Computed values

PET-OMat-S (machine-learned potential) predicts that Ca8Ni3Pt (space group Pm) has a unit-cell volume of 349.7 Å³ and a number of atoms in the cell of 12.
PET-OMat-S (machine-learned potential) gives La2Pd4GaAl3 (space group P-4m2) a unit cell volume of 199.6 Å³ and a number of atoms in the cell of 10.
DFT-HSE06 predicts that TaRuW2Mo2 (space group I4/mmm) has a unit cell volume (24 atoms) of 375.2 Å³.
DFT-PBEsol predicts that KZrAsO5 (space group C2/c) has a unit cell volume (Z = 4) of 464.8 Å³.